Computed values

Compound & Symmetry & Theory & Second-order elastic constant C11 [GPa] & Second-order elastic constant C12 [GPa] & Second-order elastic constant C13 [GPa] & Second-order elastic constant C22 [GPa] & Second-order elastic constant C23 [GPa] & Second-order elastic constant C33 [GPa] \\
\hline
monoclinic Ca₂GaGe & P2₁/m & DFT-r2SCAN & 89.9 & 22.1 & 26.1 & 111 & 22.3 & 84.1 \\